Computed values

GGA-PBE run on CoNbZr2 (I-42m) finished: magnetic moment per formula unit = 0.00 μB
GGA-PBEsol run on Rh3Ni (P63/mmc) (remark: doubtful) finished: total spin moment = 2.38 μB/formula unit
r²SCAN run on NaS2Se2SnSr4 (P-42m) finished: magnetic moment = 0.00 μB per formula unit
LAK run on WCrCN (I-4m2) (remark: another spin order may be lower) finished: magnetic moment = 2.42 μB/formula unit
r²SCAN run on CuGe2P2 (P1) finished: magnetic moment = 0.00 μB per formula unit
r²SCAN run on Ca3MnN4 (Pnma) finished: total spin moment = 1.00 μB/formula unit
GGA-PBEsol run on hexagonal O8U3 (remark: other calculations of this phase find no net moment) finished: total magnetic moment = 2.00 μB per formula unit
r²SCAN run on hexagonal Cl3La finished: total magnetic moment = 0.00 μB per formula unit